Calculated properties

tetragonal UMnSbN (space group No. 129), compare: mixture
functional: PBEsol against the same mixture
PBEsol energy relative to the mixture of competing phases: 70 meV/atom

orthorhombic KBSe2 (space group No. 70), compare: mixture
functional: PBEsol against the same mixture
PBEsol energy relative to the mixture of competing phases: 37 meV/atom

MgRh2H6 (space group I4/mmm), compare: mixture
functional: PBEsol against the same mixture
PBEsol energy relative to the mixture of competing phases: 100 meV/atom

rhombohedral cadmium carbodiimide (space group No. 166), compare: mixture
functional: PBEsol against the same mixture
PBEsol energy relative to the mixture of competing phases: 72 meV/atom